1. CdAu2Br8 in C2/c: r2SCAN+rVV10 mean atoms-in-molecules (AIM) basin volume for Cd 17.0 Å³, mean atoms-in-molecules (AIM) basin volume for Au 21.4 Å³, mean atoms-in-molecules (AIM) basin volume for Br 34.2 Å³
2. MgPd6Cu5 in Cmmm: r2SCAN meta-GGA mean atoms-in-molecules (AIM) basin volume for Mg 5.1 Å³, mean atoms-in-molecules (AIM) basin volume for Pd 16.8 Å³, mean atoms-in-molecules (AIM) basin volume for Cu 11.2 Å³